DFT results

[DFT-PBEsol] chalcopyrite CuBSe₂: unit cell volume = 264.7 Å³, number of atoms in the cell = 16
[MACE-MPA-0 (machine-learned potential)] HfSr₂SiO₆ (space group Fm-3m, cubic): cell volume V = 472.2 Å³, number of formula units Z = 4
[DFT-PBE] Au (space group Fm-3m): unit cell volume (4 atoms) = 71.47 Å³
[r2SCAN+rVV10] ZnCs₂Cl₂F₂ (space group Cmcm, orthorhombic): cell volume = 727.4 Å³, number of atoms in the cell = 28, volume per atom = 25.98 Å³